Computed values

I4/mcm CuAl2(110) on Pmmn Cu3Al(001) | r²SCAN+rVV10 | W_sep 2.90 J/m² | shortest interatomic distance across the interface 2.43 angstrom | contact potential difference (CPD) -0.40 eV
SrCoGa (P4/nmm) | r²SCAN+rVV10 | interband contribution to ε2 at 3 eV 9.2 | interband contribution to ε2 at 5 eV 5.2